| Formula | Symmetry | System | Theory | Result |
|---|---|---|---|---|
| tetragonal AgAlGeSe₄ | I4̄ | - | r2SCAN+rVV10 and r2SCAN | largest longitudinal e 0.16 C/m²; largest longitudinal d 2.9 pC/N; largest shear d 5.5 pC/N; size of hydrostatic d 0.0 pC/N; largest longitudinal g 34.5 mV m/N; largest thickness coupling k2 0.4 % |
| monoclinic RhTeCl | C2/m | T = 300 K | r2SCAN+rVV10 | lattice thermal conductivity (a) 3.1 W/(m K); lattice thermal conductivity (b) 16 W/(m K); lattice thermal conductivity (c) 9.8 W/(m K) |
| orthorhombic La₂GaGe₃ | Fmmm | - | r2SCAN | interband ε2 (0.5 eV) 80; interband ε2 (0.75 eV) 47; interband ε2 (1 eV) 40; interband ε2 (1.25 eV) 34; interband ε2 (1.5 eV) 26; interband ε2 (2 eV) 15 |
| C15b Laves phase MgCu₄Sn | - | - | AM05 | density of states within about 0.2 eV of the Fermi level 0.153 states/eV per atom |